First-principles data

## In1 La1 Sr1 Zn1 in F$\bar{4}$3m
MACE-MPA-0 (machine-learned potential) results
cell volume (Z = 4): 481.7 Å³
volume per atom: 30.10 Å³

## F8 H4 K2 Pd1 in P$\bar{1}$
r2SCAN+rVV10 results
unit cell volume (15 atoms): 197.1 Å³

## Eu3 S9 Sb4 in Pnma
r2SCANh results
cell volume (64 atoms): 1585 Å³

## K1 O6 Sc1 Sn2 in Pmm2
PW91 results
volume of the conventional unit cell: 138.7 Å³
number of atoms in the cell: 10
volume per atom: 13.87 Å³

## Co4 Mn4 Rh4 Sb3 Sn1 in P4/mmm
r2SCAN results
unit-cell volume: 230.7 Å³
number of atoms in the cell: 16

## K3 Ni1 O7 Si2 in P6$_{3}$/mmc
PBE+U results
unit cell volume (26 atoms): 382.7 Å³
volume per atom: 14.72 Å³

## As2 Ba1 Ni2 O8 in R$\bar{3}$
r2SCAN+U+rVV10 results
cell volume (hexagonal axes, Z = 3): 492.2 Å³
volume per atom: 12.62 Å³

## CsNi3In4 in R-3m
r2SCAN+rVV10 results
volume of the conventional unit cell (hexagonal axes): 1105 Å³
number of atoms in the cell: 48

## hexagonal iron monogermanide
PET-OMat-S (machine-learned potential) results
volume of the unit cell (6 atoms): 86.43 Å³
volume per atom: 14.41 Å³

## FePaGe2O8 in I-4m2
r2SCAN+U results
unit cell volume (24 atoms): 291.8 Å³

## Al1 Au1 in P2$_{1}$/m
HSE06 results
cell volume: 136.7 Å³
number of atoms in the cell: 8
volume per atom: 17.09 Å³

## Au2 Sn1 Y1 in Fm$\bar{3}$m
MACE-MPA-0 (machine-learned potential) results
cell volume V (Z = 4): 355.0 Å³